Within DFT-HSE06, NaBaFe2F9 (P21/c) is found to have a theoretical smallest direct gap of 5.27 eV.